DFT results

DFT (PBEsol) predicts that CdGaAsS (space group #160) has a unit cell volume (hexagonal axes, 12 atoms) of 282.8 Å³.
r2SCAN+D4 gives CONCl (space group #4) a unit cell volume of 140.4 Å³ and a number of atoms in the cell of 8.
HSE06 hybrid DFT predicts that AgCu2BiSe4 (space group #42) has a unit cell volume of 805.4 Å³ and a number of atoms in the cell of 32.
r2SCAN+D3(BJ) predicts that antimony(III) phosphate (space group #11) has a unit cell volume (12 atoms) of 160.5 Å³.
r2SCAN meta-GGA predicts that AgRh2Se4 (space group #227) has a unit cell volume (56 atoms) of 1184 Å³.
r2SCAN meta-GGA predicts that PbSi2Ge3 (space group #8) has a unit cell volume of 584.5 Å³, a number of atoms in the cell of 24 and a volume per atom of 24.36 Å³.
r2SCAN meta-GGA gives Cu2AlTe3 (space group #44) a unit cell volume (12 atoms) of 319.0 Å³.
DFT (PBEsol) predicts that Nb3WC2 (space group Cm) has a unit cell volume (12 atoms) of 160.5 Å³ and a volume per atom of 13.38 Å³.